First-principles data

Formula; Symmetry; Method; Harmonic volumetric heat capacity at 298 K (r2SCAN+U) [MJ/(m³·K)]
monoclinic Li3NiMnO5; P2/c; derived from harmonic phonons (r2SCAN+U, with PBEsol+U's Born charges); 3.65